crystal & symmetry & functional & result \\
\hline
gallium tantalum telluride (Ga$_2$TaTe$_5$) & P$\bar{1}$, No. 2 & r2SCAN+rVV10 & unit cell volume (64 atoms) 2024 Å³; volume per atom 31.62 Å³ \\
ordered PbZr$_{0.5}$Hf$_{0.5}$O$_3$ & I4mm, No. 107 & LAK & unit cell volume (20 atoms) 296.1 Å³ \\